Simulation summary

## Zn7S6Se (Cm), neutral Zn vacancy (site 3 of 7), 28-atom cell, from the pure elements
optB88-vdW results
remark: doubtful: it includes the strain energy of another functional's geometry
defect formation energy: 3.83 eV

## C$_{2}$H$_{7}$FeO$_{8}$P (P2$_{1}$/c)
r²SCAN+U+rVV10 results
effective density of valence states at 300 K: 3.9e+21 per cm³
distance to the next valence band of its spin: 0.00 eV
distance to the valence top of the other spin: 0.01 eV

## PdSi–Si(110) interface
r2SCAN results
interface energy: 0.99 J/m²

## β1-Cu3Al (Fm-3m)
r2SCAN results
mean linear thermal expansion at 300 K: 16.2 ppm/K
mean linear thermal expansion from 300 to 1000 K: 17.0 ppm/K
fully quasi harmonic thermal expansion at 300 K: 18.0 ppm/K
mean Gruneisen parameter at 300 K: 2.24
thermal pressure at 300 K: 7.1 MPa/K
zero point swelling: 0.63 % of volume

## benitoite-type BaTiSi$_{3}$O$_{9}$(0001)/cubic CsAu(110)
r²SCAN+rVV10 results
shortest distance across: 2.30 Å

## K$_{4}$IrO$_{5}$ (I4)
r2SCAN results
bulk modulus: 30 GPa

## Ta$_{2}$O$_{3}$(TeO$_{3}$)$_{2}$ (P2$_{1}$/c)
HSE06 results
theoretical band gap: 4.70 eV

## SnSb$_{2}$Te$_{4}$/PtTe$_{2}$ van der Waals heterostructure
r²SCAN+rVV10 with HSE06 band edges results
remark: this method failed a lab check: barrier for holes
hole barrier from the lower sheet into the upper: 0.404 eV